Simulation summary

RbKPb2S3 (rubidium potassium lead sulfide) [Cm, No. 8]
functional: PBEsol
unit-cell volume: 458.6 Å³
number of formula units Z: 2

Th3Ir3Pd2 intermetallic [Cmcm, No. 63]
functional: PBE
unit-cell volume: 680.6 Å³
number of formula units Z: 4

NaTaO2 (sodium tantalum oxide) [P6_3/mmc, No. 194]
functional: r2SCAN+rVV10
unit-cell volume (Z = 2): 85.60 Å³

Ca5ScS6 (calcium scandium sulfide) [P-3m1, No. 164]
functional: r²SCAN
unit-cell volume: 263.8 Å³
number of formula units Z: 1
volume per atom: 21.98 Å³

FeGe2O4 [P4_122, No. 91]
functional: r2SCAN+U
unit-cell volume (Z = 4): 333.5 Å³

CdZn2P2 [C2/m]
functional: SOGGA
unit-cell volume (10 atoms): 174.7 Å³
volume per atom: 17.47 Å³

TaGeC2 [P6_3mc, No. 186]
functional: LDA
unit-cell volume (8 atoms): 102.7 Å³

CaMnO3 [Pnma]
functional: r²SCAN
remark: not the ground state
unit-cell volume (20 atoms): 207.1 Å³

RbHgCl2F [P21/m]
functional: r2SCAN+rVV10
unit-cell volume: 247.2 Å³
number of atoms in the cell: 10

SrNi2Cu3 intermetallic [P6/mmm, No. 191]
functional: r²SCAN
unit-cell volume (6 atoms): 89.03 Å³

Pt5PdTe12 (platinum palladium telluride) [C2/m, No. 12]
functional: rev-vdW-DF2
unit-cell volume (Z = 2): 936.9 Å³
volume per atom: 26.03 Å³

beta-mercury sulfide [F-43m, No. 216]
functional: PBEsol
unit-cell volume (8 atoms): 203.8 Å³